Simulation summary

With PBEsol, we obtain for hexagonal Laves phase NbCr$_2$ a conventional cell volume (12 atoms) of 162.4 Å³.

With r2SCAN+D4, we obtain for Cl2O4 (space group P21) a unit-cell volume (12 atoms) of 197.8 Å³.

With HSE06, we obtain for V$_2$O$_5$ (space group Pnma, no. 62) a unit cell volume (28 atoms) of 427.3 Å³.

With PBE, we obtain for cuprite-type Ag$_2$O a unit cell volume of 111.3 Å³, a number of atoms in the cell of 6 and a volume per atom of 18.55 Å³.

Calculations on CeK2Ge2O6 (space group C2/m, no. 12) with r2SCAN+U yield a unit cell volume of 362.6 Å³ and a number of formula units Z of 2.

With PBEsol, we obtain for Hf2W3CN4 (space group P3m1) a volume of the unit cell (Z = 1) of 106.7 Å³.

With PBE+U, we obtain for LiCr8O13 (space group R-3) a volume of the unit cell (hexagonal axes, 66 atoms) of 733.9 Å³.

With r2SCAN+U+rVV10, we obtain for Ga2VBr2Cl6 (space group P-3) a unit-cell volume of 344.3 Å³ and a number of atoms in the cell of 11.

With PBE, we obtain for TaRuOs (space group Pnma, no. 62) a unit-cell volume (12 atoms) of 185.0 Å³.

Calculations on Bi$_2$Ga$_2$Te$_5$ (space group P$\bar{3}$m1, no. 164) with r2SCAN+D4 yield a volume of the conventional unit cell (9 atoms) of 300.4 Å³.

With PBEsol, we obtain for Cs2AlCl5 (space group P4/mmm) a volume of the conventional unit cell of 258.2 Å³ and a number of formula units Z of 1.

With r2SCAN, we obtain for Ni3Ir2P3 (space group I4/mmm) a unit cell volume of 445.4 Å³ and a number of formula units Z of 4.

Calculations on Cu with r2SCAN+rVV10 yield a volume of the conventional unit cell of 45.48 Å³, a number of atoms in the cell of 4 and a volume per atom of 11.37 Å³.

With PBE, we obtain for Mn4Co8AlSi3 (space group R-3m) a unit cell volume (hexagonal axes, Z = 3) of 539.0 Å³.

With PBEsol, we obtain for Au$_3$Ag$_2$Zn (space group Cmmm, no. 65) a unit cell volume of 391.6 Å³ and a number of formula units Z of 4.

With PET-MAD-S 1.6 (machine-learned potential), we obtain for YZrZn2 (space group Fm-3m) a unit cell volume of 327.8 Å³ and a number of formula units Z of 4.

Calculations on RhCo$_2$Ni$_2$Al$_5$ (space group P4/mmm, no. 123) with optB88-vdW yield a unit cell volume (10 atoms) of 121.5 Å³.

Calculations on GaIn$_3$As$_4$ (space group Pmn2$_1$, no. 31) with PET-OMAD-S (machine-learned potential) yield a volume of the conventional unit cell of 428.4 Å³ and a number of formula units Z of 2.

With HSE06, we obtain for Co$_2$MnAl (space group P4/mmm, no. 123) (remark: doubtful) a volume of the conventional unit cell (Z = 1) of 50.74 Å³.

With r2SCAN, we obtain for SrCuSe$_2$ (space group Cmcm, no. 63) a cell volume of 419.9 Å³ and a number of atoms in the cell of 16.

With PBE, we obtain for Hf$_2$ZrTiCu$_4$Si$_8$ (space group I4mm, no. 107) a unit cell volume of 481.1 Å³ and a number of formula units Z of 2.

Calculations on YbPdAl$_2$ (space group Cmcm, no. 63) with r2SCAN yield a unit cell volume (Z = 4) of 303.7 Å³ and a volume per atom of 18.98 Å³.

With WC, we obtain for B1 AlN a cell volume (8 atoms) of 66.72 Å³.

With PBE, we obtain for ordered PbS$_{0.5}$Se$_{0.5}$ (space group P3m1, no. 156) a unit cell volume of 118.4 Å³ and a number of atoms in the cell of 4.

With r2SCAN, we obtain for Rb6(PF6)F6 (space group R-3) a unit cell volume (hexagonal axes, Z = 3) of 1348 Å³ and a volume per atom of 23.65 Å³.

With r2SCAN, we obtain for TaIrCu (space group Imm2, no. 44) a unit cell volume of 87.24 Å³ and a number of formula units Z of 2.

Calculations on PtCu$_6$Ge (space group P$\bar{6}$m2, no. 187) with PBEsol yield a unit-cell volume of 98.57 Å³, a number of formula units Z of 1 and a volume per atom of 12.32 Å³.

With r2SCAN, we obtain for Sc$_4$As$_3$N (space group Pm$\bar{3}$m, no. 221) a unit cell volume of 148.2 Å³, a number of atoms in the cell of 8 and a volume per atom of 18.53 Å³.

With PBEsol, we obtain for β-Ti$_3$Au a unit cell volume of 128.1 Å³ and a number of atoms in the cell of 8.

With r2SCAN+rVV10, we obtain for Cs$_4$Bi$_2$MnCl$_{12}$ (space group R$\bar{3}$m, no. 166) a unit cell volume (hexagonal axes, Z = 3) of 1768 Å³ and a volume per atom of 31.02 Å³.

Calculations on MgSnZnSe$_3$ (space group P3m1, no. 156) with TM (remark: doubtful: the cell isn't fully relaxed) yield a cell volume of 129.9 Å³ and a number of atoms in the cell of 6.

Calculations on Al$_2$AsP (space group R3m, no. 160) with PET-OMat-S (machine-learned potential) yield a cell volume V (hexagonal axes) of 266.0 Å³ and a number of formula units Z of 3.